| Formula | Space group | System | Method | Remark | Result |
|---|---|---|---|---|---|
| gallium chromium selenide (GaCrSe3) | Pnma, orthorhombic | - | r2SCAN meta-GGA | - | energy above the convex hull 0.0 meV per atom; cohesive energy (E_coh) 3.58 eV/atom; theoretical density 4.94 g/cm³ |
| Ba2PtTiO6 | Fm-3m | - | r2SCAN meta-GGA | - | mean on-site force constant Φ_ii of Ba 134 N/m; mean on-site force constant Φ_ii of Pt 565 N/m; mean on-site force constant Φ_ii of Ti 248 N/m; mean on-site force constant Φ_ii of O 176 N/m |
| AgAl3As2Te2 | P-4m2, tetragonal | Te_Al defect, Wyckoff 2f, x = 0.5, y = 0.5, z = 0.28, most favourable chemical potentials for this defect | r²SCAN+rVV10 with HSE06 band edges | - | E_f(q = +1, E_F = E_VBM) 1.70 eV; E_f(q = 0, E_F = E_VBM) 2.08 eV; E_f(q = -1, E_F = E_VBM) 2.52 eV; E_f(q = -2, E_F = E_VBM) 3.81 eV; E_f(q = -3, E_F = E_VBM) 5.50 eV |
| Zn2Ge3O8 | P4_332, cubic | - | r2SCAN meta-GGA | - | bulk modulus B 163 GPa |
| intermetallic Ru2Al9 | P2_1/c, monoclinic | - | r2SCAN meta-GGA | - | volume 16.2 Å^3/atom |
| La2MgNi4Ge3 | P-4m2 | - | r2SCAN meta-GGA | - | energy width ΔE of the hyperbolic window 0.00 eV; average interband dielectric loss factor ε″ over the 800–2500 nm band 32 |
| BaAu2SnSe3S | P1 | - | r²SCAN and r²SCAN+rVV10 | signs depend on the cell's orientation | EO coefficient r63 -0.81 pm/V; EO coefficient r51 -0.68 pm/V; EO coefficient r41 0.50 pm/V; EO coefficient r42 -0.48 pm/V; EO coefficient r12 0.23 pm/V; EO coefficient r33 -0.12 pm/V |
| C20H36Sn2 | P-1 | - | r²SCAN+rVV10 | - | K/μ 1.81; compressional wave velocity 3.30 km/s; transverse elastic wave velocity v_t 1.86 km/s; mean sound speed 2.07 km/s; Debye characteristic temperature 300 K; amorphous limit of the lattice thermal conductivity 0.93 W m-1 K-1 |